DFT results

Al2 W1 (space group Immm) was studied in r²SCAN, where its volume of the conventional unit cell equals 90.48 Å³ and its number of atoms in the cell equals 6.
Hf1 Pb2 Se6 Ti1 (space group P-1) was studied in r2SCAN+rVV10+SOC, where its volume of the conventional unit cell equals 264.9 Å³ and its number of formula units Z equals 1.
Within r²SCAN, Cu1 Ga1 O3 (space group R-3m) is found to have a volume of the conventional unit cell (hexagonal axes, 30 atoms) of 303.6 Å³.
Within r²SCAN, F5 Ga1 Sr1 (space group I4/m) is found to have a volume of the conventional unit cell of 1521 Å³ and a number of formula units Z of 16.
Al1 Ca1 Ga1 Ir1 (space group Cmc2₁) was studied in r²SCAN, where its volume of the conventional unit cell equals 315.5 Å³, its number of atoms in the cell equals 16 and its volume per atom equals 19.72 Å³.
Ag8 Ge4 Hg3 Os1 S8 Te8 (space group P1) was studied in r2SCANh, where its volume of the conventional unit cell equals 854.1 Å³ and its number of atoms in the cell equals 32.
Cr2 Ir6 Mo1 Zn3 (space group Cmmm) was studied in MACE-MPA-0 (machine-learned potential), where its volume of the conventional unit cell (24 atoms) equals 336.5 Å³ and its volume per atom equals 14.02 Å³.
Within r²SCAN, B2 RhAl (space group Pm-3m) is found to have a volume of the conventional unit cell of 26.40 Å³, a number of formula units Z of 1 and a volume per atom of 13.20 Å³.
Within r²SCAN, Ba1 O3 Tc1 (space group Pm-3m) is found to have a volume of the conventional unit cell of 65.85 Å³, a number of atoms in the cell of 5 and a volume per atom of 13.17 Å³.
Ge1 Ir1 Zr1 (space group P-6m2) was studied in GGA-PBEsol, where its volume of the conventional unit cell equals 49.22 Å³, its number of atoms in the cell equals 3 and its volume per atom equals 16.41 Å³.
MnFe3Ni8 (space group Fmmm) was studied in MEAM (force field), where its volume of the conventional unit cell (48 atoms) equals 545.1 Å³.
Ce2 In8 Pd1 (space group P4/mmm) was studied in GGA-PBE, where its volume of the conventional unit cell (11 atoms) equals 276.8 Å³.
ZnGePAs (space group R3m) was studied in r²SCAN, where its volume of the conventional unit cell (hexagonal axes, Z = 3) equals 256.7 Å³ and its volume per atom equals 21.39 Å³.
C₂H₄As₄ (space group Cc) was studied in r2SCAN+D3(BJ), where its volume of the conventional unit cell equals 626.0 Å³ and its number of formula units Z equals 4.
Within r2SCAN+rVV10, BiMgSeI3 (space group P3m1) is found to have a volume of the conventional unit cell (6 atoms) of 207.4 Å³ and a volume per atom of 34.57 Å³.
Be2 Hf1 (space group P6/mmm) was studied in MACE-MPA-0 (machine-learned potential), where its volume of the conventional unit cell (3 atoms) equals 39.49 Å³.